Computed values

Formula; Space group; Theory; vib. free energy (50 K) [meV per atom]; vib. free energy (100 K) [meV per atom]; vib. free energy (200 K) [meV per atom]; vib. free energy (298 K) [meV per atom]; vib. free energy (600 K) [meV per atom]; vib. free energy (1000 K) [meV per atom]
Rb6O2Se; P31m; r²SCAN+rVV10; 20; 12; -18; -60; -231; -517
Sc2V2O7; P-1; r²SCAN+U; 70; 69; 62; 47; -33; -194
K2NaAlH6; Fm-3m; DFT (r2SCAN); 117; 115; 107; 94; 26; -112
BaBi2O6; P-31m; DFT (r2SCAN); 56; 53; 39; 17; -87; -282
Cu2InAlS4; I-42m; DFT (r2SCAN); 41; 37; 20; -6; -127; -347
KN5; Pnma; DFT (r2SCAN); 108; 105; 91; 70; -20; -187
Mn3Fe2Ge3O12; Ia-3d; r²SCAN+U; 67; 65; 56; 38; -50; -222
CaZnOSe; P63mc; DFT (r2SCAN); 40; 37; 21; -5; -125; -343